Computed values

Formula, Symmetry, lab value, Method, Result
NaTl3Cr2O8, #164, -, r²SCAN shifted to the HSE06 gap, long-wavelength refractive index 2.20; ion-clamped dielectric constant 4.86; n(589 nm) 2.32; birefringence in the long-wavelength limit 0.002; Δn at 589 nm 0.020; Abbe's number 14
C8H7NS, #4, -, r²SCAN+rVV10 shifted to the HSE06 gap, long-wavelength refractive index 1.81; ion-clamped dielectric constant 3.27; n(589 nm) 1.85; birefringence in the long-wavelength limit 0.287; Δn at 589 nm 0.316; Abbe's number 24
AgBiCoF6, #163, -, r²SCAN+U shifted to the HSE06 gap, long-wavelength refractive index 1.67; ion-clamped dielectric constant 2.79; n(589 nm) 1.70; birefringence in the long-wavelength limit 0.063; Δn at 589 nm 0.065; Abbe's number 36
C21H21ClO3Sn, R3, -, r²SCAN+rVV10 shifted to the HSE06 gap, long-wavelength refractive index 1.77; ion-clamped dielectric constant 3.14; n(589 nm) 1.82; birefringence in the long-wavelength limit 0.020; Δn at 589 nm 0.020; Abbe's number 23
TlNpO4, #15, -, r²SCAN shifted to the HSE06 gap + SOC, long-wavelength refractive index 2.23; ion-clamped dielectric constant 4.99; n(589 nm) 2.36; birefringence in the long-wavelength limit 0.204; Δn at 589 nm 0.226; Abbe's number 9.1
K3PrTb2Se6, C2/m, -, r²SCAN+rVV10 shifted to the HSE06 gap, long-wavelength refractive index 2.29; ion-clamped dielectric constant 5.23; n(589 nm) 2.44; birefringence in the long-wavelength limit 0.134; Δn at 589 nm 0.186; Abbe's number 10
Rb2PtI2Br4, #139, -, r²SCAN+rVV10 shifted to the HSE06 gap, long-wavelength refractive index 2.23; ion-clamped dielectric constant 4.98; n(589 nm) 2.68; birefringence in the long-wavelength limit 0.206; Δn at 589 nm 0.522; direct absorption onset at α = 1 μm⁻¹ 2.13 eV
Li2Ba4Cd3P6, Cmcm, -, r²SCAN+rVV10 shifted to the HSE06 gap, long-wavelength refractive index 3.03; ion-clamped dielectric constant 9.17; n(589 nm) 3.67; birefringence in the long-wavelength limit 0.120; Δn at 589 nm 0.416; direct absorption onset at α = 1 μm⁻¹ 1.54 eV
Zn3Si4O10(OH)2, #2, -, r²SCAN+rVV10 shifted to the HSE06 gap, long-wavelength refractive index 1.63; ion-clamped dielectric constant 2.66; n(589 nm) 1.64; birefringence in the long-wavelength limit 0.009; Δn at 589 nm 0.010; Abbe's number 76
KYFeCl6, #5, -, r²SCAN+U+rVV10 shifted to the HSE06 gap, long-wavelength refractive index 1.71; ion-clamped dielectric constant 2.91; n(589 nm) 1.73; birefringence in the long-wavelength limit 0.029; Δn at 589 nm 0.033; Abbe's number 37
Cs3KTh2S6, #12, -, r²SCAN+rVV10 shifted to the HSE06 gap, long-wavelength refractive index 2.10; ion-clamped dielectric constant 4.40; n(589 nm) 2.19; birefringence in the long-wavelength limit 0.089; Δn at 589 nm 0.105; Abbe's number 16
Na2LaPrS4, #10, -, r²SCAN+rVV10 shifted to the HSE06 gap, long-wavelength refractive index 2.25; ion-clamped dielectric constant 5.04; n(589 nm) 2.37; birefringence in the long-wavelength limit 0.121; Δn at 589 nm 0.146; Abbe's number 13
Na2Pd(NO3)4, P21/c, -, r²SCAN shifted to the HSE06 gap, long-wavelength refractive index 1.67; ion-clamped dielectric constant 2.80; n(589 nm) 1.71; birefringence in the long-wavelength limit 0.079; Δn at 589 nm 0.085; Abbe's number 28
As2Te2S, #2, -, r²SCAN+rVV10 shifted to the HSE06 gap, long-wavelength refractive index 3.43; ion-clamped dielectric constant 11.7; n(589 nm) 4.12; birefringence in the long-wavelength limit 0.433; Δn at 589 nm 0.882; direct absorption onset at α = 1 μm⁻¹ 1.02 eV
BiCuSCl2, Cmcm, -, r²SCAN shifted to the HSE06 gap + SOC, long-wavelength refractive index 2.80; ion-clamped dielectric constant 7.86; n(589 nm) 3.33; birefringence in the long-wavelength limit 0.254; Δn at 589 nm 0.788; direct absorption onset at α = 1 μm⁻¹ 1.49 eV
SrHg(SeO3)2, R-3, -, r²SCAN shifted to the HSE06 gap, long-wavelength refractive index 1.92; ion-clamped dielectric constant 3.68; n(589 nm) 1.96; birefringence in the long-wavelength limit 0.157; Δn at 589 nm 0.170; Abbe's number 28
BeTe (beryllium telluride), #166, "BeTe (F-43m): refractive index = 2.65 (at 589 nm); BeTe (zinc blende, F-43m): electronic permittivity = 7 (298 K, infrared reflection)", r²SCAN+rVV10 shifted to the HSE06 gap, long-wavelength refractive index 2.48; ion-clamped dielectric constant 6.16; n(589 nm) 2.62; birefringence in the long-wavelength limit 0.061; Δn at 589 nm 0.077; Abbe's number 15
Li6AsS5At, #1, -, r²SCAN shifted to the HSE06 gap + SOC, long-wavelength refractive index 2.06; ion-clamped dielectric constant 4.26; n(589 nm) 2.15; birefringence in the long-wavelength limit 0.016; Δn at 589 nm 0.020; direct absorption onset at α = 1 μm⁻¹ 3.20 eV
C21H30CuF6Sb, R3, -, r²SCAN+rVV10 shifted to the HSE06 gap, long-wavelength refractive index 1.68; ion-clamped dielectric constant 2.81; n(589 nm) 1.70; birefringence in the long-wavelength limit 0.086; Δn at 589 nm 0.101; Abbe's number 39
PaPuN2Se, #107, -, r²SCAN shifted to the HSE06 gap, long-wavelength refractive index 3.12; ion-clamped dielectric constant 9.71; n(589 nm) 3.83; birefringence in the long-wavelength limit 0.169; Δn at 589 nm 0.358; direct absorption onset at α = 1 μm⁻¹ 1.73 eV
Na3PbIn3Br8, #166, -, r²SCAN shifted to the HSE06 gap + SOC, long-wavelength refractive index 2.06; ion-clamped dielectric constant 4.23; n(589 nm) 2.16; birefringence in the long-wavelength limit 0.044; Δn at 589 nm 0.046; Abbe's number 13
PdGa2Br8, #12, -, r²SCAN+rVV10 shifted to the HSE06 gap, long-wavelength refractive index 1.99; ion-clamped dielectric constant 3.95; n(589 nm) 2.09; birefringence in the long-wavelength limit 0.229; Δn at 589 nm 0.315; Abbe's number 10
CaNi3(CO3)4, #155, -, r²SCAN+U shifted to the HSE06 gap, long-wavelength refractive index 1.76; ion-clamped dielectric constant 3.09; n(589 nm) 1.78; birefringence in the long-wavelength limit 0.199; Δn at 589 nm 0.211; Abbe's number 48
Na2Sc2NpS6, #12, -, r²SCAN shifted to the HSE06 gap, long-wavelength refractive index 2.25; ion-clamped dielectric constant 5.05; n(589 nm) 2.36; birefringence in the long-wavelength limit 0.214; Δn at 589 nm 0.264; Abbe's number 15
C4H10I3NOPb, #19, -, r²SCAN+rVV10 shifted to the HSE06 gap, long-wavelength refractive index 2.05; ion-clamped dielectric constant 4.21; n(589 nm) 2.15; birefringence in the long-wavelength limit 0.106; Δn at 589 nm 0.132; Abbe's number 15
Fe(TeO3)F, #14, -, r²SCAN+U shifted to the HSE06 gap, long-wavelength refractive index 2.04; ion-clamped dielectric constant 4.14; n(589 nm) 2.11; birefringence in the long-wavelength limit 0.146; Δn at 589 nm 0.172; Abbe's number 17
NiP2TeO8, P-1, -, r²SCAN+U shifted to the HSE06 gap, long-wavelength refractive index 1.78; ion-clamped dielectric constant 3.15; n(589 nm) 1.80; birefringence in the long-wavelength limit 0.105; Δn at 589 nm 0.115; Abbe's number 38
Na2Pd3O7, #2, -, r²SCAN shifted to the HSE06 gap, long-wavelength refractive index 2.41; ion-clamped dielectric constant 5.83; n(589 nm) 2.59; birefringence in the long-wavelength limit 0.406; Δn at 589 nm 0.493; Abbe's number 9.4
RbBa(CO3)F, #187, -, r²SCAN shifted to the HSE06 gap, long-wavelength refractive index 1.53; ion-clamped dielectric constant 2.34; n(589 nm) 1.54; birefringence in the long-wavelength limit 0.089; Δn at 589 nm 0.094; Abbe's number 68
LuInI6, #5, -, r²SCAN+rVV10 shifted to the HSE06 gap, long-wavelength refractive index 2.21; ion-clamped dielectric constant 4.89; n(589 nm) 2.38; birefringence in the long-wavelength limit 0.060; Δn at 589 nm 0.110; direct absorption onset at α = 1 μm⁻¹ 2.60 eV
Rb2Mg3Cl8, #12, -, r²SCAN+rVV10 shifted to the HSE06 gap, long-wavelength refractive index 1.61; ion-clamped dielectric constant 2.59; n(589 nm) 1.63; birefringence in the long-wavelength limit 0.007; Δn at 589 nm 0.007; Abbe's number 53
K3Pr2AcSe6, C2/m, -, r²SCAN+rVV10 shifted to the HSE06 gap, long-wavelength refractive index 2.25; ion-clamped dielectric constant 5.07; n(589 nm) 2.40; birefringence in the long-wavelength limit 0.124; Δn at 589 nm 0.167; Abbe's number 11